Simulation summary

Y5ScN6 [C2/m], T = 600 K
functional: r2SCAN meta-GGA
κ_ph ∥ a: 3.8 W/m·K
lattice thermal conductivity along the b axis: 3.8 W/m·K
lattice thermal conductivity along the c axis: 3.7 W/m·K

Y3Mg [Pm-3m], in the Y3Al lattice
functional: HSE06 hybrid DFT
density of electronic states g(E) within roughly 0.2 eV on either side of the Fermi level: 1.061 states/eV per atom
Fermi-surface average of v_F: 2.875 10⁵ m/s

Mg3S2Te [P63mc]
functional: HSE06 hybrid DFT
theoretical smallest direct gap: 2.334 eV

Cr4OF11 [P2]
functional: r²SCAN+U
electric field gradient V_zz at O: -11.4 ×10²¹ V/m²
oxygen electric field gradient (EFG) asymmetry parameter: 0.95
magnitude of C_Q(O): 7.03 MHz
highest O NQR frequency: 1.88 MHz

Al4GeO8 [C2/m], neutral aluminum vacancy, 4i site at (0.46, 0, 0.29), Al-rich conditions
functional: r2SCAN meta-GGA
unrelaxed E_form: 13.41 eV
change in net magnetic moment: 1 Bohr magnetons

Mg3Pd4Al2 [P-3m1]
functional: DFT (PBEsol)
formation energy from the elements: -0.72 eV per atom

Lu3Cu3SeS5 [P31m], applied [1-100]–[11-20] shear of +3%
functional: r2SCAN meta-GGA
hole conductivity effective mass (directional harmonic mean): 0.520 m0
strain energy per atom: 2.622 meV/atom
σ_shear: 1.410 GPa

LaSiP3 [Pna21]
functional: r2SCAN meta-GGA
m_e*: 0.76 m0

K2NaRuCl6 [C2/m]
functional: r²SCAN+rVV10
average volume per atom: 24.7 A^3/atom

NbRu4Al3 [P4/mmm]
functional: r2SCAN meta-GGA
average volume per atom: 13.9 A^3/atom

Mn4Ni15Ge [P4/mmm]
functional: r2SCAN meta-GGA
shortest Ni–Ge distance: 2.49 Å
d_NN(Ni–Ni): 2.49 Å
shortest Mn–Ni distance: 2.50 Å

MnIn2SnO6 [R3], at 300 K
functional: r²SCAN+U
lattice thermal conductivity κ_L of an individual 100 nm crystallite along the a axis: 5.3 W/m·K
lattice contribution to the thermal conductivity along b within one grain of size 100 nm: 5.3 W/m·K
grain-interior phonon thermal conductivity parallel to c at 100 nm grain size: 4.9 W/m·K

FrRb2SbTe4 [I-42m]
functional: r2SCAN meta-GGA
hole conductivity effective mass (directional harmonic mean): 1.212 m0

Rb2BiPuO6 [Fm-3m]
functional: r2SCAN meta-GGA
m_e*: 10.00 m0

La2Ir3Sb4 [Pnma]
functional: r2SCAN meta-GGA
average volume per atom: 23.2 A^3/atom

glassy Sn–Ga–Zn–O (19.5 at.% Sn, 14 at.% Ga, 3.3 at.% Zn and 63.2 at.% O)
functional: r²SCAN+rVV10
remark: a learned potential made the glass
optical dielectric constant: 4.15
ε(0): 13.6

Ca3IrGa3Ge2 [P-62m]
functional: r2SCAN meta-GGA
real part of the dielectric function at 633 nm: 7.6
dielectric loss factor ε″ at 633 nm wavelength: 20

amorphous Hf1O1.22N0.52 on GaN
functional: r2SCAN meta-GGA
remark: a learned potential made the glass
density of the insulating layer: 9.63 g cm⁻³
ε_∞ of the gate dielectric: 5.17

tetragonal bismuthyl chloride [P4/nmm], oxygen-on-chlorine antisite defect
functional: r²SCAN+rVV10 with HSE06 band edges
(3+/2+) level relative to the valence band maximum: 0.21 eV
(3+/2+) level's depth below the conduction band minimum: 3.37 eV
(2+/+) level relative to the valence band maximum: 0.66 eV
(2+/+) level's depth below the conduction band minimum: 2.92 eV
(+/0) level relative to the valence band maximum: 0.79 eV
(+/0) level's depth below the conduction band minimum: 2.79 eV

gamma-GeTe [Pnma]
functional: r²SCAN's bands fitted to HSE06's (with spin-orbit coupling)
HSE06 band gap of the underlying bands, including spin–orbit coupling: 0.35 eV

CaRh3Sn2 [P6mm]
functional: r2SCAN meta-GGA
formation energy from the elements: -0.61 eV per atom

Heusler Co2HfAl
functional: r2SCAN meta-GGA
shortest Co–Al distance: 2.61 Å
shortest Co–Hf distance: 2.61 Å

wurtzite GaAs [P63mc], As vacancy
functional: r²SCAN with HSE06 band edges
remark: further charges may be stable
0–0 transition energy for electron capture starting from charge state -2: 0.69 eV
E_rel (e⁻ capture at q = -2): 0.36 eV
average phonon energy for electron capture in charge state -2: 16 meV
lower limit of the Huang-Rhys parameter for electron capture at q = -2: 21.7
classical energy barrier to non-radiative electron capture by the defect in charge state -2: 0.08 eV
peak emission energy E_em for electron capture at charge -2 (if radiative): 0.33 eV

CaAg2Ge [R-3m]
functional: PET-OMAD-S (machine-learned potential)
wavenumber of the lowest-lying optical phonon at the Brillouin zone centre (negative if imaginary): -47.08 1/cm